First-principles data

According to DFT-r2SCAN, Ca5Pd2Bi (I4/mcm, No. 140) has a ΔEf of -0.72 eV atom⁻¹. According to GW (G0W0@r2SCAN), W2CrSe4Te2 (P3m1, No. 156) (at 4 GPa) has a theoretical Eg of 0.74 eV.